DFT results

We ran r2SCAN with HSE06 band edges on $\mathrm{V_{Al}}$ in Ca$_{4}$Al$_{2}$Si$_{2}$O$_{11}$ [#5] (in the growth that favours it most) (remark: further charges may be stable) and found that its formation energy in the +2 charge state with the Fermi level at the valence band maximum is 3.30 eV, its formation energy in the +1 charge state with the Fermi level at the valence band maximum is 3.77 eV, its formation energy in the 0 charge state with the Fermi level at the valence band maximum is 5.12 eV, its formation energy in the -1 charge state with the Fermi level at the valence band maximum is 6.63 eV, its formation energy in the -2 charge state with the Fermi level at the valence band maximum is 7.64 eV and its formation energy in the -3 charge state with the Fermi level at the valence band maximum is 9.94 eV.

When $\mathrm{S_{O}}$ in Dy$_{2}$O$_{3}$ [#164] (site 1a at 0 0 0, in the growth that favours it most) is calculated with r2SCAN with HSE06 band edges (remark: further charges may be stable), the formation energy in the 0 charge state with the Fermi level at the valence band maximum is 1.37 eV.

We ran r2SCAN with HSE06 band edges on C on O's site in AgZnPO4 [P21] (site 2a at 0.33 0.47 0.16, in equilibrium with the phases into which the crystal would decompose) and found that its formation energy in the +2 charge state with the Fermi level at the valence band maximum is 6.23 eV, its formation energy in the +1 charge state with the Fermi level at the valence band maximum is 6.52 eV, its formation energy in the 0 charge state with the Fermi level at the valence band maximum is 7.76 eV, its formation energy in the -1 charge state with the Fermi level at the valence band maximum is 10.35 eV and its formation energy in the -2 charge state with the Fermi level at the valence band maximum is 13.63 eV.

When Se on Cd's site in Cd2ZnSe3 [Imm2] (in the growth that favours it most) is calculated with r2SCAN+rVV10 with HSE06 band edges, the formation energy in the +2 charge state with the Fermi level at the valence band maximum is 1.08 eV, the formation energy in the +1 charge state with the Fermi level at the valence band maximum is 1.16 eV, the formation energy in the 0 charge state with the Fermi level at the valence band maximum is 1.60 eV, the formation energy in the -1 charge state with the Fermi level at the valence band maximum is 3.31 eV and the formation energy in the -2 charge state with the Fermi level at the valence band maximum is 4.74 eV.

We ran r2SCAN+rVV10 with HSE06 band edges on $\mathrm{Se_{Te}}$ in Cd$_{2}$ZnTe$_{2}$Se [#36] (in the growth that favours it most) and found that its formation energy in the 0 charge state with the Fermi level at the valence band maximum is 0.02 eV.

When Li on Zn's site in Cu2ZnSiSe4 [Pmn21] (in the growth that favours it most) is calculated with r2SCAN with HSE06 band edges, the formation energy in the 0 charge state with the Fermi level at the valence band maximum is 0.59 eV and the formation energy in the -1 charge state with the Fermi level at the valence band maximum is 0.66 eV.

When Y on Zn's site in YZnPO [R-3m] (in the growth that favours it most) is calculated with r2SCAN with HSE06 band edges, the formation energy in the +1 charge state with the Fermi level at the valence band maximum is 1.76 eV, the formation energy in the -1 charge state with the Fermi level at the valence band maximum is 5.02 eV, the formation energy in the -2 charge state with the Fermi level at the valence band maximum is 7.03 eV and the formation energy in the -3 charge state with the Fermi level at the valence band maximum is 9.10 eV.

We ran r2SCAN with HSE06 band edges on F vacancy in Cs2ZrF6 [P-3m1] (in the growth that favours it most) and found that its formation energy in the +1 charge state with the Fermi level at the valence band maximum is -5.96 eV, its formation energy in the 0 charge state with the Fermi level at the valence band maximum is 1.17 eV and its formation energy in the -1 charge state with the Fermi level at the valence band maximum is 9.79 eV.

When $\mathrm{Al_{Sn}}$ in SrSnTeO$_{6}$ [#149] (in the growth that favours it most) is calculated with r2SCAN with HSE06 band edges (remark: further charges may be stable), the formation energy in the -1 charge state with the Fermi level at the valence band maximum is 3.11 eV.

We ran r2SCAN with HSE06 band edges on $\mathrm{N_{Ga}}$ in ordered Ga$_{0.75}$Al$_{0.25}$N [#6] (site 1b at 0.0 0.5 0.5, in the growth that favours it most) (remark: further charges may be stable) and found that its formation energy in the +2 charge state with the Fermi level at the valence band maximum is 6.13 eV, its formation energy in the +1 charge state with the Fermi level at the valence band maximum is 6.94 eV, its formation energy in the 0 charge state with the Fermi level at the valence band maximum is 8.95 eV, its formation energy in the -1 charge state with the Fermi level at the valence band maximum is 11.41 eV and its formation energy in the -2 charge state with the Fermi level at the valence band maximum is 15.21 eV.

We ran r2SCAN with HSE06 band edges on $\mathrm{V_{As}}$ in As$_{2}$O$_{5}$ [#19] (site 4a at 0.12 0.65 0.9, in equilibrium with the phases into which the crystal would decompose) (remark: further charges may be stable) and found that its formation energy in the +1 charge state with the Fermi level at the valence band maximum is 6.60 eV, its formation energy in the 0 charge state with the Fermi level at the valence band maximum is 8.39 eV, its formation energy in the -1 charge state with the Fermi level at the valence band maximum is 10.81 eV, its formation energy in the -2 charge state with the Fermi level at the valence band maximum is 14.01 eV, its formation energy in the -3 charge state with the Fermi level at the valence band maximum is 16.77 eV and its formation energy in the -4 charge state with the Fermi level at the valence band maximum is 20.17 eV.

We ran r2SCAN with HSE06 band edges on $\mathrm{H_{i}}$ in MgTa$_{2}$Ir$_{3}$Sb$_{3}$ [#9] (in the growth that favours it most) and found that its formation energy in the +1 charge state with the Fermi level at the valence band maximum is 0.84 eV and its formation energy in the -1 charge state with the Fermi level at the valence band maximum is 3.02 eV.

When $\mathrm{N_{i}}$ in Hf$_{3}$O$_{3}$N$_{2}$ [#63] (in the growth that favours it most) is calculated with r2SCAN with HSE06 band edges (remark: further charges may be stable), the formation energy in the +3 charge state with the Fermi level at the valence band maximum is -0.15 eV, the formation energy in the +2 charge state with the Fermi level at the valence band maximum is 1.06 eV, the formation energy in the +1 charge state with the Fermi level at the valence band maximum is 2.11 eV, the formation energy in the 0 charge state with the Fermi level at the valence band maximum is 3.63 eV and the formation energy in the -1 charge state with the Fermi level at the valence band maximum is 5.58 eV.

We ran r2SCAN with HSE06 band edges on $\mathrm{F_{O}}$ in cuprite Cu$_{2}$O (in the growth that favours it most) and found that its formation energy in the -1 charge state with the Fermi level at the valence band maximum is 2.36 eV.

When Si on B's site in NaBS2 [R-3c] (in the growth that favours it most) is calculated with r2SCAN with HSE06 band edges, the formation energy in the +1 charge state with the Fermi level at the valence band maximum is 0.48 eV, the formation energy in the 0 charge state with the Fermi level at the valence band maximum is 2.33 eV and the formation energy in the -1 charge state with the Fermi level at the valence band maximum is 4.53 eV.

We ran r2SCAN+rVV10 with HSE06 band edges on F on S's site in Cu2Al2Te3S [C2] (in the growth that favours it most) and found that its formation energy in the +1 charge state with the Fermi level at the valence band maximum is 1.48 eV, its formation energy in the 0 charge state with the Fermi level at the valence band maximum is 2.98 eV and its formation energy in the -1 charge state with the Fermi level at the valence band maximum is 4.01 eV.

When $\mathrm{Si_{P}}$ in SrP$_{2}$ [#14] (site 4e at 0.43 0.6 0.28, in the growth that favours it most) is calculated with r2SCAN with HSE06 band edges, the formation energy in the -1 charge state with the Fermi level at the valence band maximum is 2.34 eV.

When $\mathrm{Sb_{Sn}}$ in MgBeSn$_{2}$P$_{4}$ [#82] (site 2b at 0 0 0.5, in the growth that favours it most) is calculated with r2SCAN with HSE06 band edges, the formation energy in the +1 charge state with the Fermi level at the valence band maximum is 0.12 eV, the formation energy in the 0 charge state with the Fermi level at the valence band maximum is 1.62 eV, the formation energy in the -1 charge state with the Fermi level at the valence band maximum is 3.74 eV, the formation energy in the -2 charge state with the Fermi level at the valence band maximum is 5.54 eV and the formation energy in the -3 charge state with the Fermi level at the valence band maximum is 7.63 eV.

When $\mathrm{V_{Y}}$ in YP$_{5}$ [#11] (in the growth that favours it most) is calculated with r2SCAN with HSE06 band edges (remark: further charges may be stable), the formation energy in the 0 charge state with the Fermi level at the valence band maximum is 3.59 eV, the formation energy in the -1 charge state with the Fermi level at the valence band maximum is 4.19 eV, the formation energy in the -2 charge state with the Fermi level at the valence band maximum is 4.73 eV and the formation energy in the -3 charge state with the Fermi level at the valence band maximum is 5.27 eV.

When $\mathrm{H_{i}}$ in 3R-AgGaO$_{2}$ (in equilibrium with the phases into which the crystal would decompose) is calculated with r2SCAN with HSE06 band edges, the formation energy in the +1 charge state with the Fermi level at the valence band maximum is 0.44 eV, the formation energy in the 0 charge state with the Fermi level at the valence band maximum is 2.42 eV and the formation energy in the -1 charge state with the Fermi level at the valence band maximum is 4.95 eV.

We ran r2SCAN+rVV10 with HSE06 band edges on $\mathrm{V_{S}}$ in HfP$_{2}$S$_{6}$ [#43] (site 16b at 0.01 0.22 0.99, in the growth that favours it most) (remark: further charges may be stable; From another starting structure this defect rearranged the whole cell, so a lower form exists, its energies are upper limits, and its levels may be wrong) and found that its formation energy in the +1 charge state with the Fermi level at the valence band maximum is 0.73 eV and its formation energy in the 0 charge state with the Fermi level at the valence band maximum is 0.90 eV.

We ran r2SCAN with HSE06 band edges on $\mathrm{Sb_{i}}$ in weberite Ca$_{2}$Sb$_{2}$O$_{7}$ (in the growth that favours it most) (remark: further charges may be stable) and found that its formation energy in the +5 charge state with the Fermi level at the valence band maximum is -5.08 eV, its formation energy in the +4 charge state with the Fermi level at the valence band maximum is -3.72 eV, its formation energy in the +3 charge state with the Fermi level at the valence band maximum is -2.85 eV, its formation energy in the +2 charge state with the Fermi level at the valence band maximum is -0.07 eV, its formation energy in the +1 charge state with the Fermi level at the valence band maximum is 3.32 eV and its formation energy in the 0 charge state with the Fermi level at the valence band maximum is 7.09 eV.

When interstitial In in In2GeS4 [Pnma] (in the growth that favours it most) is calculated with r2SCAN with HSE06 band edges, the formation energy in the +3 charge state with the Fermi level at the valence band maximum is 0.01 eV.

We ran r2SCAN+rVV10 with HSE06 band edges on $\mathrm{Br_{S}}$ in P$_{2}$N$_{6}$H$_{10}$S [#14] (in equilibrium with the phases into which the crystal would decompose) and found that its formation energy in the +1 charge state with the Fermi level at the valence band maximum is -0.42 eV, its formation energy in the 0 charge state with the Fermi level at the valence band maximum is 1.86 eV and its formation energy in the -1 charge state with the Fermi level at the valence band maximum is 4.90 eV.

When $\mathrm{Li_{Sr}}$ in Sr$_{2}$ZnP$_{2}$ [#36] (site 4a at 0 0.03 0, in the growth that favours it most) is calculated with r2SCAN+rVV10 with HSE06 band edges, the formation energy in the +1 charge state with the Fermi level at the valence band maximum is 1.81 eV, the formation energy in the 0 charge state with the Fermi level at the valence band maximum is 1.38 eV and the formation energy in the -1 charge state with the Fermi level at the valence band maximum is 1.40 eV.

When $\mathrm{Zn_{Mg}}$ in ordered Mg$_{0.5}$Zn$_{0.5}$Se [#33] (in the growth that favours it most) is calculated with r2SCAN+rVV10 with HSE06 band edges, the formation energy in the +2 charge state with the Fermi level at the valence band maximum is 0.89 eV and the formation energy in the 0 charge state with the Fermi level at the valence band maximum is 0.02 eV.

When vanadium incorporated on the Sb sublattice in BiSb$_{7}$Te$_{12}$ [#12] (site 8j at 0.1 0.25 0.81, in the growth that favours it most) is calculated with r2SCAN+rVV10 with HSE06 band edges (remark: further charges may be stable), the formation energy in the -1 charge state with the Fermi level at the valence band maximum is 0.47 eV.

We ran r2SCAN with HSE06 band edges on $\mathrm{Mg_{In}}$ in CuPt-ordered In$_{0.5}$Ga$_{0.5}$P [#160] (in the growth that favours it most) and found that its formation energy in the 0 charge state with the Fermi level at the valence band maximum is 1.15 eV and its formation energy in the -1 charge state with the Fermi level at the valence band maximum is 1.19 eV.

We ran r2SCAN with HSE06 band edges on $\mathrm{V_{La}}$ in LaHPo [#187] (in the growth that favours it most) and found that its formation energy in the +3 charge state with the Fermi level at the valence band maximum is 4.43 eV, its formation energy in the +2 charge state with the Fermi level at the valence band maximum is 3.78 eV, its formation energy in the +1 charge state with the Fermi level at the valence band maximum is 3.99 eV, its formation energy in the 0 charge state with the Fermi level at the valence band maximum is 4.63 eV, its formation energy in the -1 charge state with the Fermi level at the valence band maximum is 4.94 eV and its formation energy in the -2 charge state with the Fermi level at the valence band maximum is 7.48 eV.

When $\mathrm{N_{O}}$ in Ca$_{2}$BiVO$_{6}$ [#36] (site 4a at 0 0.05 0.32, in the growth that favours it most) is calculated with r2SCAN with HSE06 band edges, the formation energy in the 0 charge state with the Fermi level at the valence band maximum is 3.74 eV and the formation energy in the -1 charge state with the Fermi level at the valence band maximum is 4.60 eV.

We ran r2SCAN+rVV10 with HSE06 band edges on $\mathrm{N_{Te}}$ in ordered Mg$_{0.5}$Cd$_{0.5}$Te$_{0.5}$Se$_{0.5}$ [#160] (in the growth that favours it most) and found that its formation energy in the 0 charge state with the Fermi level at the valence band maximum is 2.87 eV and its formation energy in the -1 charge state with the Fermi level at the valence band maximum is 2.98 eV.

We ran r2SCAN+rVV10 with HSE06 band edges on $\mathrm{V_{O}}$ in Sn$_{2}$(SO$_{4}$)$_{3}$ [#2] (site 2i at 0.32 0.39 0.86, in the growth that favours it most) (remark: further charges may be stable; From another starting structure this defect rearranged the whole cell, so a lower form exists, its energies are upper limits, and its levels may be wrong) and found that its formation energy in the +2 charge state with the Fermi level at the valence band maximum is -1.01 eV, its formation energy in the +1 charge state with the Fermi level at the valence band maximum is 0.00 eV and its formation energy in the 0 charge state with the Fermi level at the valence band maximum is 0.68 eV.